DFT results

HSEsol run on Ti2MoCo [P4/mmm, tetragonal] finished: net moment = 0.1 μB per atom
DFT-r2SCAN run on Mn4Zn5Ga [P4/m, tetragonal] finished: largest atomic moment = 3.67 μB, magnetisation = 0.00 T, size of the spin polarisation at Fermi level = 0.00 %, lead of parallel spins over the best other order = -5.1 meV per magnetic atom
DFT-r2SCAN run on BaPdCr2O8 [P-3], Cr 2p core level, reference: chromium, in space group 229 finished: binding energy from the valence band top = 576.87 eV, binding energy shift = 2.61 eV, initial state part of the shift = 1.56 eV, screening part of the shift = 1.06 eV
r2SCAN+rVV10 run on Tl3BrF2 [P2_1/m, monoclinic] finished: distance to the next valence band = 0.00 eV
DFT-r2SCAN run on SrPtZnGa [R3m, rhombohedral] finished: absorption of a small sphere in water (400 to 700 nm) = 38 μm²/μm³, absorption of a small sphere in water (700 to 1350 nm) = 5.3 μm²/μm³
DFT-r2SCAN run on AgPtPS2 [Cmc21] finished: elastic constant (C44) = 13.7 GPa, elastic constant (C55) = 42.5 GPa, elastic constant (C66) = 28.9 GPa
DFT-r2SCAN run on ordered Hf1.5Zr0.5CN [R3m, rhombohedral], (11-20) surface plane, 6.5 Å film finished: density of states within about 0.2 eV of the Fermi level = 0.488 states/eV per atom
DFT-r2SCAN run on AgTi4S8 [F-43m, cubic] finished: interband ε2 (3 eV) = 5.8, interband ε2 (5 eV) = 9.1
r2SCAN+rVV10 with HSE06 band edges run on InP (110) with a Cs2ZrCl6 (110) overlayer finished: valence offset (film less substrate) = -2.91 eV, conduction offset (film less substrate) = 0.628 eV
r2SCAN+rVV10 run on Pd7Se2 (001) grown on ScAs (100) finished: work of separation = 1.89 J/m², shortest distance across = 2.48 Å, contact potential = 0.65 eV
r2SCAN+rVV10 run on Fm-3m SnF3(110) on Pn-3m Cu2O(110), fit 2 finished: shortest distance across = 1.86 Å
DFT (LDA) run on Te2Se [P6_3mc, hexagonal], +1.5% uniaxial strain along [0001] finished: mean electron mass = 0.11 electron masses
DFT-r2SCAN run on K2ZrTaO6 [Fm-3m, cubic], neutral V_K, 30-atom cell, from the pure elements finished: defect formation energy = 5.3 eV
r2SCAN+rVV10 run on CsTlVS3 [P-1, triclinic] finished: electron mass (at 10° from [1−1−1]) = 2.0 m_e, electron mass (at 18° from [1−11]) = 4.3 m_e, electron mass (at 16° from [110]) = 7.4 m_e
DFT-PBEsol run on NaCl-type aluminum arsenide finished: density of states within about 0.2 eV of the Fermi level = 0.395 states/eV per atom, mean Fermi velocity = 7.581 10⁵ m/s, energy relative to the zinc blende structure = 202.0 meV/atom
DFT-r2SCAN run on Ba2AgGa3Al4 [P-4m2, tetragonal] finished: resistivity times mean free path along worst axis = 49.6 ×10⁻¹⁶ Ω m²
DFT-r2SCAN run on TaRu2Be [Fm-3m, cubic] finished: wavelength (dip in reflectance) = 430 nm, reflectance (dip in reflectance) = 43 %
r2SCAN+rVV10 run on NiAl(110) on HfSi2(101) (C49 structure) finished: spacing = 1.92 Å
DFT-HSE06 run on C14H16CuN8O10 [P-1] finished: computed band gap = 3.7 eV
PBEsol+SOC run on MnPtPd2 [P4/mmm, tetragonal] finished: density of states within about 0.2 eV of the Fermi level = 0.984 states/eV per atom, largest spin moment on one atom = 3.669 μB, largest orbital moment on one atom, in size = 0.045 μB
r2SCAN with HSE06 band edges run on Mg6GeO8 [Fm-3m, cubic], N_O, site 24e at 0.23 0 0 finished: zero phonon line (electron capture at charge 0) = 3.47 eV, relaxation energy (electron capture at charge 0) = 1.35 eV, mean phonon energy (electron capture at charge 0) = 70 meV, lower bound on the Huang Rhys factor (electron capture at charge 0) = 19.2, classical barrier to nonradiative capture (electron capture at charge 0) = 0.83 eV, emission peak if radiative (electron capture at charge 0) = 2.12 eV
MACE-MPA-0 (machine-learned potential) run on ordered PbS0.5Se0.25Te0.25 [R-3m, rhombohedral] finished: elastic constant C44 = 31.89 GPa, Poisson's ratio (Hill average) = 0.285, longitudinal speed of sound in a polycrystal = 3.101 km/s, transverse speed of sound in a polycrystal = 1.699 km/s, elastic Debye temperature = 181.6 K
DFT-r2SCAN run on TaNbCr3Co [P2/c, monoclinic], 2 + 2 superlattice finished: net moment = 0.5 μB per atom
DFT-PBEsol run on Dy2HfRu3 [P4/mmm] (remark: 4f levels left out) finished: computed band gap = 0.0 eV
DFT-HSE06 run on AgCuGa2Se4 [I-4] finished: volume = 24 Å³ per atom
r2SCAN + SOC run on AgInTe2 (silver indium telluride) [Pna2_1, orthorhombic], mobile electrons (remark: The undoped crystal's own electrons and holes change the coefficient by 10 μV/K or more up to 10¹⁸ per cm³ at 900 K, and the second set's often at heavier doping and lower temperature too. Those values hang on the gap, and on giving electrons and holes the same relaxation time. r2SCAN usually makes a gap too narrow. HSE06 gives these bands a gap of 0.85 eV) finished: highest power factor over relaxation time (with a coefficient of at least 100 microvolt per K, 900 K) = 5.0 ×10¹⁰ W/(m K² s)
DFT-r2SCAN run on Zr3TiN [C2/m, monoclinic] finished: nearest neighbours (Ti–N) = 2.04 Å, nearest neighbours (Zr–N) = 2.21 Å
r2SCAN+rVV10 run on TlZrS2Cl [P2_1/m, monoclinic] finished: distance to the next valence band = 0.41 eV
r2SCAN+rVV10 run on RbTlSiS3 [C2/m, monoclinic] finished: mean Bader basin volume (Rb) = 28.1 Å³, mean Bader basin volume (Tl) = 31.5 Å³, mean Bader basin volume (Si) = 5.8 Å³, mean Bader basin volume (S) = 33.6 Å³
DFT-r2SCAN run on Sc3Pt2In3 [Cmcm, orthorhombic] finished: shear modulus = 25 GPa, Young's modulus = 70 GPa
DFT-r2SCAN run on BaCuSeF [P4/nmm] finished: electronic permittivity = 5.45, ionic permittivity = 7.53, refractive index = 2.34, birefringence = 0.396, reflectance below the gap = 0.160, electronic polarisability = 11.7 Å³ per formula unit
r2SCAN+rVV10 run on C13H12BrN3O4 [Cc, monoclinic] finished: energy above hull = 363 meV/atom, cohesive energy = 4.87 eV/atom, density = 1.75 g/cm³